monoclinic CrLiS₂ [C2/m, #12], under an applied pressure of 1.5 GPa / DFT (PBEsol) / largest spin moment on one atom 2.504 μB; vs measured: CrLiS2 (phase not stated) at ambient pressure: ordered moment = 2.26 μB (for Cr, 4.2 K)
rhombohedral InNi₅Sr [R-3m, #166] / DFT (r2SCAN) / energy of formation -0.07 eV/atom
monoclinic Na₂Ni₂S₃O₁₂ [C2/c, #15] / r²SCAN+U / volume 11.9 Å³/atom
orthorhombic PtSi [Pnma], dilute Sn solute / DFT (r2SCAN) (remark: it replaces Si; with a chemical potential of -0.44 eV for the replaced atom) / heat of solution from its element 0.41 eV
Ba2Fe3O8 [P-1] / r²SCAN+U shifted to the HSE06 gap / calculated onset above band gap 0.32 eV / onset of direct absorption at 10 per μm 2.65 eV / direct absorption at 589 nm 0.00 per μm / efficiency of an ideal solar cell 0.5 μm thick by direct absorption 11.3 %
tetragonal Pd₉Y₂Sb [P4/mmm, #123] / DFT (r2SCAN) / resistivity times mean free path along worst axis 49.9 ×10⁻¹⁶ Ω m²
monoclinic HoSmTl₂S₄ [P2/m, #10] / r²SCAN+rVV10 shifted to the HSE06 gap (remark: 4f levels left out) / calculated onset above band gap 1.09 eV / onset of direct absorption at 10 per μm 3.73 eV / direct absorption at 589 nm 0.00 per μm / efficiency of an ideal solar cell 0.5 μm thick by direct absorption 2.5 %
KNp(SO4)2 [P-1] / r²SCAN+U / site moments (Np) 3.56 μB
trigonal PbBaTeO₆ [P312, #149] / DFT (r2SCAN) / mean Bader basin volume (Ba) 26.5 Å³ / mean Bader basin volume (Pb) 14.3 Å³ / mean Bader basin volume (Te) 8.7 Å³ / mean Bader basin volume (O) 16.6 Å³
orthorhombic IrNiCa₂N₂ [Pmmm, #47] / hybrid DFT (HSE06) / sizes of the largest moments within atomic spheres (Ni) 0.85 μB / sizes of the largest moments within atomic spheres (N) 0.27 μB
KSr5Ti4TaVN12 [P4mm] / DFT (r2SCAN) / density 5.05 g/cm³ / energy above competing phases 39 meV/atom / cohesive energy 5.56 eV/atom / states at Fermi level 0.08 per eV per atom
RbCuHfTeS2 [Cmcm] / r²SCAN+rVV10 / volume 25.9 Å³/atom